First-principles data

Formula & Symmetry & Case & Method & Remark & Result \\
\hline
H$_{2}$Ca$_{2}$O$_{3}$ & P-3m1, no. 164 & - & rev-vdW-DF2 & - & electron band mass 0.52 m_e \\
Co$_{10}$Ge$_{3}$O$_{16}$ & R-3m, no. 166 & - & r²SCAN+U shifted to the HSE06 gap & - & direct optical absorption onset E$_{onset}$ at 1 μm⁻¹ 3.88 eV; calculated offset of the absorption onset above the band gap 0.64 eV; direct optical absorption onset E$_{onset}$ at 10 μm⁻¹ 4.46 eV; absorption coefficient at 589 nm from direct transitions 0.00 per μm; ideal solar cell efficiency for a 0.5 μm thick absorber with direct absorption only 0.3 % \\
RbPbBi & Imm2 & - & r²SCAN+rVV10 & - & volume-specific absorption cross-section σ$_{abs}$/V of a small sphere in H₂O (400–700 nm) 34 μm²/μm³; volume-specific absorption cross-section σ$_{abs}$/V of a small sphere in H₂O (700–1350 nm) 3.3 μm²/μm³ \\
Bi3GaS6 & Cmc21 & interstitial S, in the growth that favours it most & r²SCAN+rVV10 with HSE06 band edges & further charges may be stable & defect formation energy at the valence band maximum (q = -2) 4.02 eV \\
Cu6As4S9 & P1 & Er on Cu's site, site 1a at 0.85 0.94 0.61, in the growth that favours it most & r²SCAN with HSE06 band edges & further charges may be stable & defect formation energy E^f for a mid-gap Fermi level 2.28 eV \\
Rb12Na5MoBi5Cl & Amm2 & - & r²SCAN+rVV10 & - & formation enthalpy -0.38 eV atom⁻¹ \\
ErPt$_{6}$Ga(113) surface & P4/mmm, no. 123 & - & DFT-r2SCAN & - & specific surface energy 1.79 J/m^2 \\
Ta$_{2}$Nb$_{4}$AuBi & Cmcm, no. 63 & - & DFT-r2SCAN & - & G-modulus 33 GPa; Young's modulus of elasticity 90 GPa \\
SrPd5 & F-43m & - & DFT-HSE06 & doubtful: it includes the strain energy of another functional's geometry & formation enthalpy -0.36 eV atom⁻¹ \\
Mn2FeAs & F-43m & +3% biaxial strain in the (110) plane & DFT-PBEsol & doubtful & orbital magnetic moment of the most magnetic element 0.016 μ_B; E$_{strained}$ − E$_{unstrained}$ 21.01 meV atom⁻¹; mean in-plane stress σ$_{∥}$ (positive = tensile) 9.384 GPa \\
Ag$_{3}$(AsF$_{6}$)F$_{2}$ & C222, no. 21 & - & r²SCAN+rVV10 shifted to the HSE06 gap & - & index of refraction along a at a wavelength of 589 nm 1.61; refractive index along the b axis at 589 nm 1.61; refractive index along the c axis at 589 nm 1.63 \\
MgTiIrIn & P4mm, no. 99 & - & DFT-r2SCAN & - & intraband plasma frequency 1.76 eV; r.m.s. Fermi speed 4.14 ×10⁵ m/s; resistivity–mean free path product (ρλ) 70.9 ×10⁻¹⁶ Ω m²; plasma frequency along the direction where it is lowest 1.43 eV; max. plasma freq. 2.27 eV; figure of merit ρλ along the optimal transport axis 44.8 ×10⁻¹⁶ Ω m² \\
NiBiF5 & C2/c & - & PBEsol+DMFT & not the ground state & maximum long-time d-shell magnetic moment in the paramagnetic phase 1.931 μ_B; largest instantaneous d-shell magnetic moment 1.948 μ_B \\
C$_{8}$H$_{9}$F$_{2}$N$_{3}$O$_{4}$ & P2$_{1}$, no. 4 & - & r²SCAN+rVV10 & - & per-atom electron population of the occupied N(2p) states 3.3; centroid of the occupied N 2p PDOS (E$_{VBM}$ = 0) -4.98 eV; per-atom electron population of the occupied F(2p) states 5.3; centroid of the occupied F 2p PDOS (E$_{VBM}$ = 0) -4.61 eV \\
Pbam Pb$_{3}$O$_{4}$(100)/F-43m GaAs(110) & - & - & r²SCAN+rVV10 with HSE06 band edges & - & valence band offset of the film with respect to the substrate -0.65 eV; conduction band offset of the film with respect to the substrate -0.21 eV \\
LiGaUBr$_{6}$ & P-31c, no. 163 & - & r²SCAN+U & - & magnetization M 0.22 Bohr magnetons per atom \\